DFT results

GdPtF7 (P2_1/c) was studied in DFT (r2SCAN), where its theoretical direct-gap volume deformation potential aV equals -2.18 eV, its slope of ln(magnetic moment) vs. ln(volume) equals 0.00 and its bulk modulus equals 50.7 GPa.

MnB2O4 (C2/c) was studied in r2SCAN+U, where its theoretical direct-gap volume deformation potential aV equals 1.08 eV, its slope of ln(magnetic moment) vs. ln(volume) equals 0.13 and its bulk modulus equals 143 GPa.